DFT results

r2SCAN gives CaB₂S₄ (No. 60) (at 300 K) a phonon frequency below which 90% of the heat is carried of 429 cm⁻¹.
r2SCAN predicts that Ag₂Ga₂GeO₆ (No. 12) (at 600 K) has a phonon frequency below which 50% of the heat is carried of 64 cm⁻¹ and a phonon frequency below which 90% of the heat is carried of 225 cm⁻¹.